Simulation summary

B6Nb2W (space group R-3m) / DFT-LDA / unit cell volume (hexagonal axes, Z = 3): 236.0 Å³